DFT results

Ba2CaMg3F12 (space group R-3m); r2SCAN; convex hull distance ΔE_hull 88 meV/atom; crystal binding energy relative to isolated atoms 5.16 eV per atom; density 4.11 g/cm^3
Na2AgBiBr6 (sodium silver bismuth bromide) (space group #146); r2SCAN+rVV10 shifted to the HSE06 gap; refractive index for 589 nm light polarised normal to the c axis 2.18; refractive index along the c axis at 589 nm 2.21
Ca2MgPtO6 (calcium magnesium platinum oxide) (space group #14); r2SCAN; modulus of the Pt atomic spin moment with SO coupling 0.39 Bohr magnetons; modulus of the O atomic spin moment with SO coupling 0.13 Bohr magnetons; total m_s (with SOC) 1.33 μB per formula unit
HfZrO4 (hafnium zirconium oxide) (space group #7); HSE06; calculated lowest direct band-gap energy E_dir 5.858 eV
wadeite-type HfK2Si3O9; r2SCAN; average volume of potassium atoms by Bader partitioning 20.6 Å3; average volume of hafnium atoms by Bader partitioning 9.8 Å3; average volume of silicon atoms by Bader partitioning 2.8 Å3; average volume of oxygen atoms by Bader partitioning 16.8 Å3
Cr2Ni (space group Fmmm), on the lattice of Nb2Ni; HSE06; lowest zone-center optical phonon frequency (negative if imaginary) -158.8 cm^-1
Ag2Au4Ga (space group C2/m); r2SCAN; interband imaginary permittivity ε″ at 3 eV 6.4; interband imaginary permittivity ε″ at 5 eV 5.0
La-Au-Zn-In compound LaAuZnIn (space group #216); r2SCAN; heat of formation -0.6 eV per atom